Calculated properties

Calculations on holes in the valence band of Sc<sub>2</sub>Ag<sub>2</sub>Sr<sub>3</sub>O<sub>5</sub>S<sub>2</sub> in I4/mmm with r2SCAN with spin–orbit coupling yield a maximum power factor per unit relaxation time (PF/τ) at 300 K of 10 ×10¹⁰ W/(m K² s), a maximum power factor per unit relaxation time (PF/τ) at 600 K of 17 ×10¹⁰ W/(m K² s) and a maximum power factor per unit relaxation time (PF/τ) at 900 K of 21 ×10¹⁰ W/(m K² s). Calculations on electron transport in HP-potassium triborate with HSE06 with spin–orbit coupling yield a maximum power factor per unit relaxation time (PF/τ) at 300 K of 3.3 ×10¹⁰ W/(m K² s), a maximum power factor per unit relaxation time (PF/τ) at 600 K of 9.2 ×10¹⁰ W/(m K² s) and a maximum power factor per unit relaxation time (PF/τ) at 900 K of 16 ×10¹⁰ W/(m K² s). With r2SCAN with spin–orbit coupling, we obtain for holes in the valence band of α-mercurous molybdate in C2/c a maximum power factor per unit relaxation time (PF/τ) at 300 K of 12 ×10¹⁰ W/(m K² s), a maximum power factor per unit relaxation time (PF/τ) at 600 K of 29 ×10¹⁰ W/(m K² s) and a maximum power factor per unit relaxation time (PF/τ) at 900 K of 39 ×10¹⁰ W/(m K² s). Calculations on electron transport in strontium pyroniobate (Sr<sub>2</sub>Nb<sub>2</sub>O<sub>7</sub>) in Cmcm with r2SCAN with spin–orbit coupling yield a maximum power factor divided by relaxation time at 600 K with a Seebeck coefficient magnitude of at least 100 μV/K of 9.1 ×10¹⁰ W/(m K² s). Calculations on holes in the valence band of Sr<sub>2</sub>SeS in P4/mmm with HSE06 with spin–orbit coupling yield a maximum power factor divided by relaxation time at 600 K with a Seebeck coefficient magnitude of at least 100 μV/K of 20 ×10¹⁰ W/(m K² s). Calculations on holes in the valence band of Al<sub>6</sub>B<sub>5</sub>O<sub>15</sub>F<sub>3</sub> in P6<sub>3</sub>/m with r2SCAN with spin–orbit coupling (remark: The holes are so heavy that they may hop rather than move in bands, which the calculation assumes) yield a maximum power factor per unit relaxation time (PF/τ) at 300 K of 9.3 ×10¹⁰ W/(m K² s). Calculations on electron transport in Zr<sub>2</sub>La<sub>2</sub>O<sub>5</sub>Se<sub>2</sub> in I4/mmm with HSE06 with spin–orbit coupling yield a maximum power factor per unit relaxation time (PF/τ) at 300 K of 7.6 ×10¹⁰ W/(m K² s), a maximum power factor per unit relaxation time (PF/τ) at 600 K of 21 ×10¹⁰ W/(m K² s) and a maximum power factor per unit relaxation time (PF/τ) at 900 K of 35 ×10¹⁰ W/(m K² s). With HSE06 with spin–orbit coupling, we obtain for holes in YCuS2 in P212121 a maximum power factor divided by relaxation time at 300 K with a Seebeck coefficient magnitude of at least 100 μV/K of 8.4 ×10¹⁰ W/(m K² s). With r2SCAN with spin–orbit coupling, we obtain for holes in the valence band of SnCsSe<sub>3</sub> in P-1 (remark: The undoped crystal's own electrons and holes change the coefficient by 10 μV/K or more up to 10¹⁸ per cm³ at 900 K, and the second set's often at heavier doping and lower temperature too. Those values hang on the gap, and on giving electrons and holes the same relaxation time. r2SCAN usually makes a gap too narrow. HSE06 gives these bands a gap of 1.89 eV) a maximum power factor per unit relaxation time (PF/τ) at 300 K of 7.4 ×10¹⁰ W/(m K² s), a maximum power factor per unit relaxation time (PF/τ) at 600 K of 15 ×10¹⁰ W/(m K² s) and a maximum power factor per unit relaxation time (PF/τ) at 900 K of 18 ×10¹⁰ W/(m K² s). Calculations on holes in Sr2ZnAsN in P21/m with r2SCAN with spin–orbit coupling (remark: The undoped crystal's own electrons and holes change the coefficient by 10 μV/K or more up to 10¹⁸ per cm³ at 900 K, and the second set's often at heavier doping and lower temperature too. Those values hang on the gap, and on giving electrons and holes the same relaxation time. r2SCAN usually makes a gap too narrow) yield a maximum power factor per unit relaxation time (PF/τ) at 300 K of 8.1 ×10¹⁰ W/(m K² s), a maximum power factor per unit relaxation time (PF/τ) at 600 K of 21 ×10¹⁰ W/(m K² s) and a maximum power factor per unit relaxation time (PF/τ) at 900 K of 32 ×10¹⁰ W/(m K² s). Calculations on electron transport in Bi<sub>2</sub>Se<sub>3</sub>O<sub>10</sub> in C2/c with r2SCAN with spin–orbit coupling yield a maximum power factor per unit relaxation time (PF/τ) at 300 K of 4.5 ×10¹⁰ W/(m K² s), a maximum power factor per unit relaxation time (PF/τ) at 600 K of 5.6 ×10¹⁰ W/(m K² s) and a maximum power factor per unit relaxation time (PF/τ) at 900 K of 7.2 ×10¹⁰ W/(m K² s). Calculations on electrons in Bi2Sb2S3 in R-3m with HSE06 with spin–orbit coupling yield a maximum power factor per unit relaxation time (PF/τ) at 300 K of 16 ×10¹⁰ W/(m K² s), a maximum power factor per unit relaxation time (PF/τ) at 600 K of 40 ×10¹⁰ W/(m K² s) and a maximum power factor per unit relaxation time (PF/τ) at 900 K of 57 ×10¹⁰ W/(m K² s).